{"formula": "tetragonal Sm16Zn7GaSb32", "sg": "I-42m", "xc": "r2SCAN+rVV10", "crystal density [g/cm³]": 7.57, "E_compound − E_competing phases [meV/atom]": 5, "D(EF) [per eV per atom]": 0.30}
{"formula": "Bi2O2Se(101)/SrAgP(0001) stack", "xc": "r2SCAN+rVV10", "ideal work of separation (W_sep) [J/m2]": 0.98, "minimum distance across the interface d_min [Å]": 2.36}
{"formula": "FeCo(110)/Si3Ge(112) [diamond structure (110)] stack", "xc": "r2SCAN+rVV10", "minimum distance across the interface d_min [Å]": 2.27, "interfacial dipole [eV]": 0.43}
{"formula": "monoclinic CsAlTe2", "sg": "C2/c", "case": "Zn incorporated on the Al sublattice", "xc": "r2SCAN+rVV10, against HSE06's band edges", "defect acceptor level above the valence band edge [eV]": 0.77, "min(ET − EV, EC − ET) for the deepest defect level [eV]": 0.77}